Calculations on InV$_3$O$_9$ [P2$_1$/m] (temperature: 300) with HSE06 yield a HSE06 κ$_{ph}$(300 K) along the crystallographic c axis from the Peierls–Boltzmann equation of 3.20 W/mK.
With HSE06, we obtain for GaAl$_2$N$_3$ [Cmc2$_1$] (temperature: 300) a HSE06 κ$_{ph}$(300 K) along the crystallographic c axis from the Peierls–Boltzmann equation of 119.36 W/mK.
Calculations on AgBe₃AlO₅ [R3m, #160] (temperature: 300) with HSE06 yield a HSE06 κ$_{ph}$(300 K) along the crystallographic c axis from the Peierls–Boltzmann equation of 15.67 W/mK.
With HSE06, we obtain for Ca$_2$HgAsP [Cmc2$_1$] (temperature: 300) a HSE06 κ$_{ph}$(300 K) along the crystallographic c axis from the Peierls–Boltzmann equation of 0.78 W/mK.
Calculations on BeS [P6$_3$mc] (temperature: 300) with HSE06 yield a HSE06 κ$_{ph}$(300 K) along the crystallographic c axis from the Peierls–Boltzmann equation of 106.72 W/mK.